Task: estimate the r2SCAN+rVV10 result for AlICl<sub>6</sub> [P2<sub>1</sub>, #4].
Answer: NN Al–Cl separation 2.11 Å and NN I–Cl separation 2.34 Å

Task: estimate the r2SCAN result for yttrium aluminum sulfide (Y<sub>5</sub>AlS<sub>4</sub>) [I4/m, #87].
Answer: NN Y–S separation 2.79 Å and NN Y–Al separation 2.81 Å